DFT results

## FeNi7B4 [Cmm2]
HSEsol results
remark: doubtful
volume of the conventional unit cell: 203.1 Å³
number of atoms in the cell: 24
volume per atom: 8.462 Å³